DFT results

- Ti15RhS32 (#160): r2SCAN cell volume (hexagonal axes, 144 atoms) 2809 Å³
- V3CrNa3S8 (#160): r2SCAN cell volume (hexagonal axes) 839.2 Å³, number of formula units Z 3
- AlGaIn2P4 (#8): PBEsol cell volume 364.2 Å³, number of atoms in the cell 16
- Cu3Au-type Pt3Cr: r2SCAN cell volume 59.28 Å³, number of formula units Z 1
- NiZr2S4 (#8): r²SCAN+rVV10 cell volume 266.9 Å³, number of formula units Z 2
- WEr3N3 (#129): r2SCAN cell volume (Z = 2) 200.3 Å³
- Ga4CdSb4Se (#160): HSE06 cell volume (hexagonal axes, 30 atoms) 869.7 Å³
- LuLiNaSbS4 (#10): PET-OMAD-S (machine-learned potential) cell volume (8 atoms) 164.4 Å³
- CaSe2 (#139): PBE+D4 cell volume 155.4 Å³, number of atoms in the cell 6
- Fe2Si8As3P5 (#1): PBEsol+U cell volume 296.6 Å³, number of atoms in the cell 18
- Sn2Pb3SeTe4 (#139): LDA cell volume (Z = 2) 609.0 Å³
- NiNbY (#59): r2SCAN cell volume 116.5 Å³, number of atoms in the cell 6